DFT results

compound  symmetry  case  measured  method  remark  result
ordered In0.8Ga0.2P  I-4, #82  -  In0.8Ga0.2P (alloy, F-43m): band gap = 1.54 eV (single crystal, 300 K, direct, absorption)  HSEsol  -  calculated energy gap 1.5 eV
CaF2  Fm-3m  C migration by the interstitial mechanism, fluorite-type, charge -2, unpaired electrons: 2  -  hybrid DFT (HSE06)  In r2SCAN a form with the displaced host atom further from the guest, or the host further rearranged, lies up to 0.3 eV below the lowest compact form  migration barrier within the (1 1 1) plane 0.61 eV